When CaBe2Ge2-type YIr₂Si₂ is calculated with DFT-r2SCAN, the 50 K vibrational entropy is 15.5 J/(mol K), the 100 K vibrational entropy is 49.5 J/(mol K), the 200 K vibrational entropy is 108.5 J/(mol K), the 298 K vibrational entropy is 151.0 J/(mol K), the 600 K vibrational entropy is 233.5 J/(mol K) and the 1000 K vibrational entropy is 296.5 J/(mol K).
We ran PBEsol+DMFT on WMoAl2N4 in P3m1 and found that its Sommerfeld coefficient γ is 3.552 mJ/(mol K²).
We ran r²SCAN+rVV10 on La₆Bi₂SbTe₃ in C2/m, No. 12 and found that its ΔE_hull is 2 meV per atom, its energy of cohesion is 5.04 eV per atom, its D(E_F) is 0.44 per eV per atom, its γ_band is 12.5 mJ/(mol K²), its crystal density is 6.98 g/cm3 and its DFT+SOC formation energy is -1.630 eV per atom.
When the FeAlGe (001) surface in P4/nmm, No. 129 (5.5 Å thick film) is calculated with PBEsol+DMFT, the Sommerfeld coefficient γ is 8.445 mJ/(mol K²).
When Pd2InBi in P4/mmm is calculated with DFT-r2SCAN, the ΔE_hull is 91 meV per atom, the energy of cohesion is 3.58 eV per atom, the D(E_F) is 0.39 per eV per atom, the γ_band is 3.68 mJ/(mol K²), the crystal density is 11.41 g/cm3 and the DFT+SOC formation energy is -0.322 eV per atom.
We ran DFT-r2SCAN on SrNiRhGe2 in I-4m2 and found that its ΔE_hull is 47 meV per atom, its energy of cohesion is 4.57 eV per atom, its D(E_F) is 0.52 per eV per atom, its γ_band is 6.10 mJ/(mol K²) and its crystal density is 7.08 g/cm3.
When V₆MnNi in P4/mmm, No. 123 is calculated with DFT-r2SCAN, the ΔE_hull is 63 meV per atom, the energy of cohesion is 4.57 eV per atom, the D(E_F) is 0.75 per eV per atom, the γ_band is 14.08 mJ/(mol K²) and the crystal density is 6.90 g/cm3.
When InTi₄Se₈ in R3̄m, No. 166 is calculated with r²SCAN+rVV10, the ΔE_hull is 27 meV per atom, the energy of cohesion is 4.59 eV per atom, the D(E_F) is 0.37 per eV per atom, the γ_band is 11.3 mJ/(mol K²) and the crystal density is 5.02 g/cm3.
When Co₈Ni₂Pt in C2/m, No. 12 is calculated with PBEsol+DMFT, the Sommerfeld coefficient γ is 204.1 mJ/(mol K²).
We ran r²SCAN+rVV10 on Ba₈IrF₂ in C2/m, No. 12 and found that its ΔE_hull is 54 meV per atom, its energy of cohesion is 3.67 eV per atom, its D(E_F) is 0.72 per eV per atom, its γ_band is 18.8 mJ/(mol K²), its crystal density is 4.15 g/cm3 and its DFT+SOC formation energy is -1.187 eV per atom.
We ran DFT-r2SCAN on Rb₃ZnSn₄ in Pmmn, No. 59 and found that its ΔE_hull is 31 meV per atom, its energy of cohesion is 2.37 eV per atom, its D(E_F) is 0.36 per eV per atom, its γ_band is 6.80 mJ/(mol K²), its crystal density is 4.26 g/cm3 and its DFT+SOC formation energy is -0.274 eV per atom.
We ran DFT-r2SCAN on Hf₂Co₃Ga₄ in Fmmm, No. 69 and found that its ΔE_hull is 113 meV per atom, its energy of cohesion is 4.58 eV per atom, its D(E_F) is 0.53 per eV per atom, its γ_band is 11.34 mJ/(mol K²), its crystal density is 10.34 g/cm3 and its DFT+SOC formation energy is -0.329 eV per atom.
When ZrTi₂Nb in Pmma, No. 51 is calculated with DFT-r2SCAN, the ΔE_hull is 52 meV per atom, the energy of cohesion is 5.32 eV per atom, the D(E_F) is 0.91 per eV per atom, the γ_band is 8.60 mJ/(mol K²) and the crystal density is 6.11 g/cm3.
We ran r²SCAN+rVV10 on Sr2YHfAs4 in P2/m and found that its ΔE_hull is 62 meV per atom, its energy of cohesion is 4.78 eV per atom, its D(E_F) is 0.34 per eV per atom, its γ_band is 6.40 mJ/(mol K²), its crystal density is 5.95 g/cm3 and its DFT+SOC formation energy is -1.391 eV per atom.
When GaGeTe in R-3m is calculated with r²SCAN+rVV10, the 50 K vibrational entropy is 17.7 J/(mol K), the 100 K vibrational entropy is 44.4 J/(mol K), the 200 K vibrational entropy is 85.2 J/(mol K), the 298 K vibrational entropy is 112.8 J/(mol K), the 600 K vibrational entropy is 163.5 J/(mol K) and the 1000 K vibrational entropy is 201.3 J/(mol K).
When Ba₂AuSn₃ in Fmmm, No. 69 is calculated with DFT-r2SCAN, the ΔE_hull is 0.0 meV per atom, the energy of cohesion is 3.64 eV per atom, the D(E_F) is 0.22 per eV per atom, the γ_band is 3.06 mJ/(mol K²), the crystal density is 6.77 g/cm3 and the DFT+SOC formation energy is -0.768 eV per atom.
We ran r²SCAN+U on Ag₂CrF₆ in P4₂/mnm, No. 136 and found that its ΔE_hull is 17 meV per atom, its D(E_F) is 0.53 per eV per atom, its γ_band is 11.16 mJ/(mol K²) and its crystal density is 5.01 g/cm3.
We ran DFT-r2SCAN on NbMnNi₄ in C2/m, No. 12 and found that its ΔE_hull is 109 meV per atom, its energy of cohesion is 4.89 eV per atom, its D(E_F) is 0.51 per eV per atom, its γ_band is 7.20 mJ/(mol K²) and its crystal density is 8.75 g/cm3.
When Y₅CuSe₄ in C2/m, No. 12 is calculated with DFT-r2SCAN, the ΔE_hull is 18 meV per atom, the energy of cohesion is 5.15 eV per atom, the D(E_F) is 0.37 per eV per atom, the γ_band is 8.8 mJ/(mol K²) and the crystal density is 5.70 g/cm3.
When tetragonal ZrOS is calculated with DFT-PBEsol, the lowest zone-center optical phonon frequency (negative if imaginary) is 169.3 cm⁻¹, the orientation-averaged linear thermal expansion coefficient α_L(300 K) is 7.761 ppm/°C, the linear thermal expansivity normal to the c-axis at 300 K is 8.354 ppm/°C, the α_c at 300 K is 6.575 ppm/°C, the Grüneisen γ(300 K) is 1.697 and the heat capacity at 300 K under constant pressure is 61.71 J/(mol K).
We ran DFT-r2SCAN on AgGa5Al2 in P1 and found that its ΔE_hull is 98 meV per atom, its energy of cohesion is 2.94 eV per atom, its D(E_F) is 0.33 per eV per atom, its γ_band is 6.16 mJ/(mol K²) and its crystal density is 5.99 g/cm3.
We ran PBEsol+DMFT on Cr₃Rh₅ in Amm2, No. 38 and found that its Sommerfeld coefficient γ is 58.592 mJ/(mol K²).
When CaIn₄SnS₈ in R3m, No. 160 is calculated with r²SCAN+rVV10, the ΔE_hull is 105 meV per atom, the energy of cohesion is 3.80 eV per atom, the D(E_F) is 0.22 per eV per atom, the γ_band is 7.4 mJ/(mol K²), the crystal density is 4.20 g/cm3 and the DFT+SOC formation energy is -0.874 eV per atom.
We ran DFT-r2SCAN on amorphous Ta38Ni26B22W14 (remark: a learned potential made the glass) and found that its phonon contribution to the entropy at 300 K is 3.58 k_B per atom and its phonon zero-point energy is 44.6 meV per atom.
When the (010) surface of MgRh2Zn3 in P21/m (4.0 Å film) is calculated with PBEsol+DMFT, the Sommerfeld coefficient γ is 6.858 mJ/(mol K²).
When LaPd7O12 in Im-3 is calculated with DFT-r2SCAN, the ΔE_hull is 6 meV per atom, the energy of cohesion is 4.27 eV per atom, the D(E_F) is 0.40 per eV per atom, the γ_band is 18.6 mJ/(mol K²) and the crystal density is 7.98 g/cm3.
We ran harmonic phonons in HSE06 (as a correction to r²SCAN's) on Ga3VO7 in R3m and found that its vibrational contribution to the entropy at T = 298 K at the HSE06 level is 204 J/(mol K), its heat capacity at 298 K in the harmonic approximation (HSE06) is 199 J/(mol K), its high-to-low edge ratio of the lowest-lying vibrational band gap with the HSE06 hybrid functional (1 for a gapless spectrum) is 1.02, its highest Γ-point phonon frequency without LO-TO splitting (HSE06) is 1044 cm⁻¹, its wavenumber of the largest imaginary mode at the HSE06 level (written as negative, 0 if absent) is 0 cm⁻¹ and its minimum Γ-point optical mode frequency with the HSE06 hybrid functional (imaginary modes negative) is 52 cm⁻¹.
When the HfNb₂IrO₈ (100) surface in Cmmm, No. 65 (10.2 Å thick film) is calculated with PBEsol+DMFT, the Sommerfeld coefficient γ is 16.69 mJ/(mol K²).
When Hf₄GeC₂S in P6̄m2, No. 187 is calculated with DFT-r2SCAN, the ΔE_hull is 20 meV per atom, the energy of cohesion is 7.12 eV per atom, the D(E_F) is 0.35 per eV per atom, the γ_band is 6.56 mJ/(mol K²), the crystal density is 11.38 g/cm3 and the DFT+SOC formation energy is -1.179 eV per atom.
We ran DFT-r2SCAN on BaNi4Sb2 in R-3m and found that its ΔE_hull is 53 meV per atom, its energy of cohesion is 4.05 eV per atom, its D(E_F) is 0.50 per eV per atom, its γ_band is 8.33 mJ/(mol K²), its crystal density is 7.71 g/cm3 and its DFT+SOC formation energy is -0.374 eV per atom.
We ran DFT-r2SCAN on ZnMnSe₂ in P3m1, No. 156 and found that its constant-volume heat capacity at 50 K is 34.4 J/(mol K), its constant-volume heat capacity at 100 K is 66.8 J/(mol K), its constant-volume heat capacity at 200 K is 89.2 J/(mol K), its constant-volume heat capacity at 298 K is 94.8 J/(mol K), its constant-volume heat capacity at 600 K is 98.4 J/(mol K) and its constant-volume heat capacity at 1000 K is 99.2 J/(mol K).
When Sr4In3Si in Pmm2 is calculated with DFT-r2SCAN, the ΔE_hull is 27 meV per atom, the energy of cohesion is 2.91 eV per atom, the D(E_F) is 0.27 per eV per atom, the γ_band is 5.20 mJ/(mol K²) and the crystal density is 4.41 g/cm3.